According to PET-OMat-S (machine-learned potential), Mn2NiSi in No. 123 has a V/N of 11.5 Å3/atom. At the DFT-r2SCAN level, ScNiPdIn in No. 216 shows a calculated E_gap of 0.00 eV. At the M06-SX level, the point defect V(Zr)[0] in Ra2ZrO4 in No. 139 (35 atoms/cell) shows a calculated largest gap near EF of 2.544 eV, a calculated energy gap between occupied and unoccupied states of 0.000 eV, a total magnetic moment per cell of 4 Bohr magnetons and a largest local magnetic moment (spin contribution) of 0.753 Bohr magnetons. According to MACE-MPA-0+D3(BJ) (machine-learned potential), HfMnIrGe in No. 216 has a softest optical mode frequency at q = 0 (negative if unstable) of 147.1 1/cm. At the DFT-HSE06 level, ordered SnSe0.5S1.5 in No. 166 shows a calculated E_gap of 1.63 eV. According to r²SCAN+rVV10 and r²SCAN, Ca3Se2S in No. 71 has a valence-band Fröhlich constant of 1.66, a h⁺ polaron binding energy of 62 meV, an effective mass of the hole polaron of 0.79 m0 and an average energy of the polar longitudinal-optic modes of 36 meV. At the EAM (force field) level, Ta4Au in I4/m (remark: doubtful: it relaxed to a cell whose proportions differ from the given one's by over 8%) shows a softest optical mode frequency at q = 0 (negative if unstable) of 88.90 1/cm. According to DFT-r2SCAN, YRh5Sb2 in No. 71 has an interband imaginary permittivity ε″ at 3 eV of 11 and an interband imaginary permittivity ε″ at 5 eV of 7.4. According to r²SCAN+rVV10, Li2Tl2NpSe4 in No. 12 has a magnetic moment per atom of 0.00 Bohr magnetons per atom. According to PET-OMat-S (machine-learned potential), A15 niobium-germanium has an enthalpy of formation of -0.29 eV/atom. At the r²SCAN+rVV10 shifted to the HSE06 gap level, CsNa2Cl3 in No. 71 shows a n (E ∥ a, λ = 589 nm) of 1.60, a nb(589 nm) of 1.59 and a nc(589 nm) of 1.59. At the rVV10 level, MoN2F4 in No. 2 (-0.8% strain applied along the [100] axis) shows a V/N of 16.0 Å3/atom. According to DFT-r2SCAN, MgCd2S3 in No. 36 has a unit-cell edge length a of 12.34 Å, a b-axis lattice constant of 7.123 Å, a c of 6.674 Å, a theoretical density of 3.911 g/cm3 and an average nearest-neighbour interatomic distance of 2.479 Å. At the r²SCAN+rVV10 level, InAl2As3 in No. 9 shows a lattice vibrational free energy at 50 K of 38 meV per atom, a lattice vibrational free energy at 100 K of 35 meV per atom, a lattice vibrational free energy at 200 K of 18 meV per atom, a lattice vibrational free energy at 298 K of -9 meV per atom, a lattice vibrational free energy at 600 K of -132 meV per atom and a lattice vibrational free energy at 1000 K of -355 meV per atom. At the r²SCAN+U level, RbMnAs2O7 in P-1 shows an E above hull of 0.0 meV per atom and a theoretical density of 4.08 g/cm3. At the DFT-r2SCAN level, MgO (magnesium oxide) (under +1.5% shear between [001] and [110]) shows a total energy per atom referenced to zero strain of 1.019 meV per atom and a τ_shear of 2.350 GPa. According to r²SCAN+U, Cs2TlCeF6 in Fm-3m has an enthalpy of formation of -3.29 eV/atom. At the DFT-r2SCAN level, SrZn(OH)4·H2O in No. 2 shows a stiffness coefficient c11 of 62.9 GPa, a stiffness coefficient c12 of 35.0 GPa, a stiffness coefficient c13 of 30.2 GPa, a stiffness coefficient c22 of 52.7 GPa, a stiffness coefficient c23 of 25.3 GPa and a stiffness coefficient c33 of 72.3 GPa. At the r²SCAN with HSE06 band edges level, the point defect Si(C) in 4H-silicon carbide in No. 186 (Wyck. 2a, frac. coords. 0 0 0.19) shows a N_unpaired (q = +1) of 1 and a N_unpaired (q = 0) of 0.00. According to DFT-r2SCAN, MnFeGe in No. 164 has an enthalpy of formation of -0.06 eV/atom. According to DFT-r2SCAN, the (10-11) Sc3Os3BeGe2 surface in No. 189 has a workfunction of 3.85 eV. According to DFT-HSE06, the (01-12) surface of Ca4NiO6 in R-3c (ending in half a plane of Ca over O, from the bulk band edges) has a surface electron affinity (EA) of 0.48 eV. According to DFT-r2SCAN, the (001) surface of BaCa2Si3O9 in P-1 (ending in O over 2 O) has a surface relaxation Δz of the outer O atoms (relative to the slab center, outward positive) of -0.17 Å. According to r²SCAN+U, Li2SrPuCl8 in No. 2 has a local magnetic moment on Pu of 3.85 Bohr magnetons. According to r²SCAN+SOC, HgGeI2 in No. 160 has an Eg (r2SCAN+SOC) of 1.89 eV. According to DFT-HSE06, AuSb16F47 in No. 8 has a calculated E_gap of 3.23 eV. According to r²SCAN+U, Fr4Mn3F10 in No. 139 has a mean Bader atomic volume of francium of 34.7 Å3, a mean Bader atomic volume of manganese of 10.3 Å3 and a mean Bader atomic volume of fluorine of 14.4 Å3. At the r²SCAN+rVV10 level, Ba2ScInS5 in No. 36 shows a root-mean-square displacement of Ba along one axis at 298 K of 0.101 Å, a root-mean-square displacement of Sc along one axis at 298 K of 0.096 Å, a root-mean-square displacement of In along one axis at 298 K of 0.106 Å and a root-mean-square displacement of S along one axis at 298 K of 0.101 Å. At the DFT-r2SCAN level, Ba3In5 in Cmcm shows a B0 of 32 GPa. According to DFT-r2SCAN, SrCa6Mg2 in C2/m has an average partial charge on strontium by Bader partitioning of 1.06 e and an average partial charge on magnesium by Bader partitioning of -2.82 e. At the DFT-PBEsol level, TiNbMoCu in No. 216 (under biaxial strain of +1% in the (001) plane) shows a V/N of 15.3 Å3/atom. According to DFT-HSE06, ScTaCo4Ga2 in No. 187 has a density of states within about 0.2 eV of the Fermi energy of 0.517 states/eV per atom, a spin polarization near EF of -24.52 % and a largest local magnetic moment (spin contribution) of 1.751 Bohr magnetons.